DFT results

| compound | space group | system | method | remark | surface energy per unit area [J m-2] |
|---|---|---|---|---|---|
| Ag<sub>2</sub>MgTe<sub>2</sub> | Fdd2 | (010) slab | r2SCAN+rVV10 | - | 0.3 |
| Pt<sub>2</sub>PdTe<sub>6</sub> | P-31m | (11-20) slab, film thickness 10.5 Å | HSE | doubtful: it includes the strain energy of another functional's geometry | 0.5 |
| BaSi<sub>2</sub>O<sub>5</sub> | Pnma | (210) slab, a half layer of O termination above O and Ba | r²SCAN | - | 1.4 |
| L12 Pt<sub>3</sub>Ge | - | (110) slab | r²SCAN | perhaps lowered by a distortion | 1.1 |
| AlGeO3 | P-31m | (10-10) surface, 12.6 Å film | r²SCAN | - | 1.5 |
| VW | Fd-3m | (111) surface, 14.1 Å film | r²SCAN | - | 3.3 |
| Tc3Fe13 | Amm2 | (110) surface | r²SCAN | - | 2.7 |
| ZrIrSb | F-43m | (111) surface | r²SCAN | may be polar | 1.8 |
| LiMg<sub>2</sub>Ag<sub>2</sub> | Cmcm | (151) slab | r²SCAN | - | 0.9 |
| LaAuOSe | Cmme | (023) slab, Se termination above La | r²SCAN | - | 0.7 |
| BeGa<sub>2</sub>SiN<sub>4</sub> | I-4 | (102) slab | GGA-PBEsol | - | 2.3 |
| WOI4 | I4/m | (110) surface | r²SCAN | - | 0.1 |